{"compound": "In6RhCa2", "space_group": "P-3m1", "method": "r2SCAN", "V/N [Å³/atom]": 24.5}
{"compound": "Al2Sr3Ge4", "space_group": "C2/m", "method": "r2SCAN", "unscreened plasma energy of the conduction electrons [eV]": 3.72, "smallest principal Drude plasma energy ħω_p [eV]": 2.09, "lowest plasmon frequency [eV]": 12.88, "solar absorptance of an opaque sample [%]": 51, "luminous transmittance of a 10 nm thick film [%]": 36, "width of the hyperbolic region [eV]": 0.00}
{"compound": "GaTeI7", "space_group": "Pc", "method": "r2SCAN+rVV10", "EFG tensor eigenvalue Vzz for Ga [×10²¹ V/m²]": -1.06, "ηQ(Ga)": 0.50, "magnitude of the Ga quadrupole coupling constant [MHz]": 4.38, "highest Ga NQR frequency [MHz]": 2.28, "EFG tensor eigenvalue Vzz for Te [×10²¹ V/m²]": -21.6, "ηQ(Te)": 0.38}
{"compound": "hcp yttrium", "space_group": "P63/mmc", "method": "HSE06", "theoretical band-gap energy [eV]": 0.00, "lab value": "band gap 0 eV (α, a metal, no gap)"}
{"compound": "In2Hf", "space_group": "Cmcm", "method": "r2SCAN", "plasma frequency ωp [eV]": 4.08, "RMS Fermi velocity [×10⁵ m/s]": 4.94, "electrical resistivity times electron MFP [×10⁻¹⁶ Ω m²]": 16.1, "minimum plasma frequency [eV]": 3.60, "plasma frequency along the direction where it is highest [eV]": 4.67, "ρ0λ along the best axis [×10⁻¹⁶ Ω m²]": 11.3}
{"compound": "Ag2Mg2Li(151) surface", "space_group": "Cmcm", "method": "r2SCAN", "surface energy [J/m²]": 0.87}
{"compound": "Zr3NiGe2Si2", "space_group": "Pmm2", "system": "at 15 GPa", "method": "r2SCAN", "cell parameter a [Å]": 3.731, "b lattice parameter [Å]": 6.854, "length of lattice vector c [Å]": 4.871, "theoretical density [g/cm^3]": 7.117, "mean nearest-neighbour distance [Å]": 2.494, "min. Ni–1NN distance [Å]": 2.348}
{"compound": "SrMnO3", "space_group": "Pm-3m", "method": "r2SCAN+U", "K/μ": 1.47, "P-wave velocity VP [km/s]": 7.90, "speed of sound (transverse waves) [km/s]": 4.72, "mean sound velocity vm [km/s]": 5.22, "Debye temperature (ΘD) [K]": 700, "glass limit of κ_lat [W/mK]": 2.0}
{"compound": "SrZrSi2O7", "space_group": "P21/c", "method": "an estimate of Ce³⁺'s light (r2SCAN+U ΔSCF and a learned potential's force constants)", "estimated Stokes shift of the Ce³⁺ emission [eV]": 0.20, "estimated FWHM of each of the two Ce³⁺ emission bands at room temperature [meV]": 182}
{"compound": "tantalum oxyphosphate", "space_group": "Pnma", "system": "Ta vacancy defect (v_{Ta})", "method": "r2SCAN with HSE06 band edges", "remark": "further charges may be stable; By its imaginary polar vibration the perfect crystal would distort at 0 K, and these numbers are for the undistorted form", "unpaired-spin count for q = +3": 0.00, "unpaired-spin count for q = +2": 1, "unpaired-spin count for q = 0": 3, "unpaired-spin count for q = -1": 2, "unpaired-spin count for q = -3": 0.00, "unpaired-spin count for q = -5": 0.00}
{"compound": "CuLi3Cl4", "space_group": "R3m", "method": "r2SCAN", "enthalpy of formation [eV per atom]": -1.69}
{"compound": "GaZnRuNi", "space_group": "F-43m", "method": "r2SCAN", "shear elastic modulus [GPa]": 84.5, "modulus of elasticity in tension [GPa]": 222, "Poisson's coefficient ν": 0.31, "theoretical density [g/cm^3]": 9.71, "K [GPa]": 197, "universal elastic anisotropy index": 0.56}
{"compound": "WAl2As4", "space_group": "P1", "method": "r2SCAN+rVV10", "theoretical density [g/cm^3]": 6.23, "energy above the convex hull of competing phases [meV per atom]": 105, "atomisation energy per atom [eV per atom]": 4.30, "DOS(EF) [per eV per atom]": 0.14}
{"compound": "WV2Te6", "space_group": "C2/m", "method": "r2SCAN+rVV10", "plasma frequency ωp [eV]": 0.64, "RMS Fermi velocity [×10⁵ m/s]": 1.89, "electrical resistivity times electron MFP [×10⁻¹⁶ Ω m²]": 242, "minimum plasma frequency [eV]": 0.34, "plasma frequency along the direction where it is highest [eV]": 0.77, "ρ0λ along the best axis [×10⁻¹⁶ Ω m²]": 174}
{"compound": "barium amide", "space_group": "I41/amd", "method": "HSE06", "theoretical smallest valence-to-conduction band separation at the same k-point [eV]": 3.53, "theoretical fundamental gap including spin–orbit effects [eV]": 3.44}
{"compound": "Cu4PtPd3", "space_group": "P4/mmm", "method": "r2SCAN", "CIELAB lightness L*": 81, "a*": 3, "b* (CIELAB color)": 3, "chroma (C*ab)": 4}
{"compound": "Cu2Cs2TeSe", "space_group": "Pm", "method": "HSE06", "theoretical band-gap energy [eV]": 2.62}
{"compound": "calcium metatantalate", "space_group": "Pm-3", "system": "holes", "method": "HSE06 + SOC", "peak relaxation-time-normalized power factor at room temperature [×10¹⁰ W/(m K² s)]": 19, "peak relaxation-time-normalized power factor at 600 K [×10¹⁰ W/(m K² s)]": 31, "peak relaxation-time-normalized power factor at 900 K [×10¹⁰ W/(m K² s)]": 34}
{"compound": "NiPd2Ta", "space_group": "P4/mmm", "system": "-3.6% biaxial strain in the (001) plane, other dimensions held", "method": "HSE06", "average DOS within approximately ±0.2 eV of the Fermi level [states/eV per atom]": 0.535, "spin polarization near the Fermi level [%]": 75.92, "maximum site-projected spin moment [Bohr magnetons]": 0.427, "total energy per atom referenced to zero strain [meV per atom]": 64.09, "average in-plane normal stress (+ tensile, − compressive) [GPa]": -22.06}
{"compound": "Ni3CsGe4", "space_group": "R-3m", "method": "PBEsol", "enthalpy of formation [eV per atom]": -0.25}
{"compound": "Rb3Ag2O4", "space_group": "Cmcm", "method": "r2SCAN", "energy above the hull (EAH) [meV per atom]": 0.0, "atomisation energy per atom [eV per atom]": 3.04, "theoretical density [g/cm^3]": 4.81}
{"compound": "thorium oxysulfide", "space_group": "P4/nmm", "system": "at 600 K", "method": "r2SCAN", "third-order force as a percentage of the second-order force for classical thermal displacements": 17, "percentage contribution of four-phonon processes to the scattering of heat-carrying phonons": 8, "percentage of lattice thermal conductivity from wave-like tunnelling": 4}
{"compound": "SrBi2ScO6", "space_group": "R3", "method": "r2SCAN", "theoretical band-gap energy [eV]": 0.00}
{"compound": "Mg2SeBr2", "space_group": "P-3m1", "method": "r2SCAN+rVV10 shifted to the HSE06 gap", "n(E ⊥ c) at 589 nm": 2.12, "c-axis refractive index at 589 nm": 2.07}